First-principles data

We ran DFT (PBEsol) on NiGaF6 (space group R-3) (spins alternating (10-10) planes) and found that its volume is 11.2 Å³ per atom. When Mg2Rh3As (space group R-3m) is calculated with DFT (r2SCAN), the absorption of a small sphere in water (400 to 700 nm) is 17 μm²/μm³ and the absorption of a small sphere in water (700 to 1350 nm) is 4.5 μm²/μm³. We ran DFT (r2SCAN) on NpP2O7 (space group Pa-3) and found that its energy above hull is 20 meV/atom, its cohesive energy is 5.89 eV/atom, its density is 3.98 g/cm³ and its formation energy with spin-orbit coupling is -2.791 eV/atom. When La2NiPtP2 (space group P-6m2) is calculated with hybrid DFT (HSE06), the theoretical band gap is 0.00 eV.